Al1 Cu1 Pd1 Pt1 [Pmmm, No. 47] by r2SCAN meta-GGA → states at Fermi level with spin-orbit coupling 0.17 per eV per atom
Au3 Sn1 Sr2 [Pmm2, No. 25] by r2SCAN meta-GGA → states at Fermi level with spin-orbit coupling 0.35 per eV per atom